Simulation summary

RuCr in #221 / PBEsol+DMFT / electronic heat capacity coefficient γ 22.12 mJ/(mol K²)
Sn2V5TiO2 in #38 / PBEsol+DMFT / electronic heat capacity coefficient γ 23.92 mJ/(mol K²)